DFT results

When Si2BP (space group I-42d) is calculated with r²SCAN, the hole eff. mass (ab plane) is 0.33 m_e and the hole effective mass along [001] is 0.38 m_e.

We ran r2SCAN+rVV10 on C10H20N2O2 (space group P-1) and found that its hole effective mass at 3° from the b axis is 6.2 m_e.

We ran r²SCAN on CuInZrS3 (space group P21/m) and found that its hole eff. mass (b direction) is 0.78 m_e, its hole effective mass along [101] is 1.7 m_e and its effective mass of holes in a direction inclined at 15° to [101̄] is 24 m_e.

We ran r²SCAN on AcTc₂O₈I (space group P3̄m1, no. 164) and found that its hole eff. mass (ab plane) is 23 m_e.

When PrTeCl (space group P4/nmm) is calculated with r2SCAN+rVV10, the hole eff. mass (ab plane) is 0.30 m_e and the hole effective mass along [001] is 2.4 m_e.

When AcCoIrO₆ (space group P312, no. 149) is calculated with r2SCAN+U, the hole eff. mass (ab plane) is 7.6 m_e and the hole effective mass along [001] is 7.0 m_e.

When KCrP₂Se₅S₂ (space group C2, no. 5) is calculated with r2SCAN+rVV10, the hole effective mass along [101] is 0.70 m_e, the hole eff. mass (b direction) is 20 m_e and the effective mass of holes in a direction inclined at 17° to [101̄] is 48 m_e.

When Cs₃Nd₂HoO₆ (space group C2/m, no. 12) is calculated with r²SCAN, the effective mass of holes at 18° to the c-axis is 2.1 m_e, the hole effective mass at 18° from the a* axis is 2.9 m_e and the hole eff. mass (b direction) is 4.1 m_e.

We ran r²SCAN on CsPd(SO₄)₂ (space group P1̄, no. 2) and found that its hole effective mass at 2° from the a axis is 2.6 m_e and its effective mass of holes at 2° to the c-axis is 46 m_e.

We ran r2SCAN+rVV10 on Cu(AsF₆)₂ (space group P1̄, no. 2) and found that its effective mass of holes in a direction inclined at 2° to [11̄0] is 12 m_e.

When C₂H₆Te₂ (space group C2/c, no. 15) is calculated with r2SCAN+rVV10, the hole effective mass at 6° from the a* axis is 0.47 m_e, the effective mass of holes at 6° to the c-axis is 1.1 m_e and the hole eff. mass (b direction) is 4.0 m_e.

We ran r2SCAN+rVV10 on CsBiBeCl₆ (space group P3, no. 143) and found that its hole eff. mass (ab plane) is 4.3 m_e and its hole effective mass along [001] is 5.1 m_e.

We ran r2SCAN+rVV10 on KRe₂O₄F₇ (space group P2/c, no. 13) and found that its effective mass of holes in a direction inclined at 22° to [101] is 2.5 m_e and its hole effective mass at 27° from the a axis is 8.8 m_e.

When BaAg2GeSeS3 (space group Cm) is calculated with r2SCAN+rVV10, the hole effective mass at 6° from the normal to the ab plane is 0.43 m_e, the hole eff. mass (b direction) is 0.45 m_e and the hole effective mass at 6° from the a axis is 0.88 m_e.

We ran r²SCAN on AlSnTaO₆ (space group P3̄1c, no. 163) and found that its hole eff. mass (ab plane) is 8.0 m_e and its hole effective mass along [001] is 0.80 m_e.

We ran r2SCAN+rVV10 on PbFCl-type CaIF and found that its hole eff. mass (ab plane) is 0.59 m_e.

We ran r²SCAN on NaPbCuO₄ (space group Imma, no. 74) and found that its m_h* along a is 0.65 m_e and its hole eff. mass (b direction) is 2.5 m_e.

We ran r2SCAN+rVV10 on K₂Se₅ (space group C2/m, no. 12) and found that its hole eff. mass (b direction) is 0.26 m_e, its effective mass of holes at 12° to the c-axis is 0.48 m_e and its hole effective mass at 12° from the a* axis is 1.4 m_e.

We ran r2SCAN+rVV10 on Ba₃P₂ (space group I4̄2d, no. 122) and found that its hole eff. mass (ab plane) is 0.80 m_e and its hole effective mass along [001] is 2.0 m_e.

When Na₃AgPu₂S₆ (space group C2/m, no. 12) is calculated with r²SCAN, the hole eff. mass (b direction) is 0.99 m_e, the hole effective mass at 6° from the a axis is 1.5 m_e and the hole effective mass at 6° from the normal to the ab plane is 5.5 m_e.

We ran r2SCAN+rVV10 on AgBrF₃ (space group P1, no. 1) and found that its effective mass of holes in a direction inclined at 2° to [11̄0] is 0.84 m_e, its effective mass of holes at 16° to the c-axis is 3.5 m_e and its effective mass of holes in a direction inclined at 29° to [111̄] is 19 m_e.

When Na2SiTeO6 (space group R3) is calculated with r²SCAN, the hole eff. mass (ab plane) is 11 m_e and the hole effective mass along [001] is 40 m_e.

When Bi₂TiO₅ (space group Pnma, no. 62) is calculated with r²SCAN, the hole eff. mass (b direction) is 0.76 m_e and the m_h* along a is 3.3 m_e.

We ran r2SCAN+rVV10 on Sb₂TeS₂ (space group R3̄m, no. 166) and found that its hole eff. mass (ab plane) is 0.59 m_e and its hole effective mass along [001] is 0.45 m_e.

When CuH3IO6·H2O (space group P212121) is calculated with r2SCAN+rVV10, the m_h* along a is 19 m_e and the hole eff. mass (b direction) is 41 m_e.

We ran r2SCAN+U+rVV10 on TlAgMnCl4 (space group P21/m) and found that its effective mass of holes at 6° to the c-axis is 2.4 m_e, its hole eff. mass (b direction) is 2.6 m_e and its hole effective mass at 6° from the a* axis is 5.8 m_e.

We ran r2SCAN+rVV10 on C5H13NO7 (space group P21) and found that its effective mass of holes at 8° to the c-axis is 2.0 m_e, its hole eff. mass (b direction) is 6.5 m_e and its hole effective mass at 8° from the a* axis is 22 m_e.

When FrH2 (space group C2/m) is calculated with r2SCAN+rVV10, the hole effective mass along [001] is 0.70 m_e, the hole eff. mass (b direction) is 1.2 m_e and the effective mass of holes normal to the (100) plane is 3.9 m_e.

We ran r2SCAN+U+rVV10 on K₃Na₃CoBr₈ (space group R3̄m, no. 166) and found that its hole eff. mass (ab plane) is 3.9 m_e and its hole effective mass along [001] is 11 m_e.

We ran r2SCAN+rVV10 on MgIn₂Br₃Cl (space group Immm, no. 71) and found that its m_h* along a is 0.41 m_e, its hole eff. mass (b direction) is 0.74 m_e and its hole effective mass along [001] is 9.2 m_e.

When Mg₃₀ZnNiO₃₂ (space group P4/mmm, no. 123) is calculated with r2SCAN+U, the hole eff. mass (ab plane) is 14 m_e and the hole effective mass along [001] is 0.70 m_e.

When ordered MgW₀.₅Mo₀.₅N₂ (space group P6̄m2, no. 187) is calculated with r²SCAN, the hole eff. mass (ab plane) is 0.32 m_e and the hole effective mass along [001] is 1.2 m_e.